First-principles data

[r2SCAN] HgMoO4 (space group C2/c): cell volume (Z = 4) = 330.7 Å³, volume per atom = 13.78 Å³
[HSE06+D3] V₆BaO₁₁ (space group P6₃/mmc, hexagonal): volume of the unit cell (Z = 2) = 381.6 Å³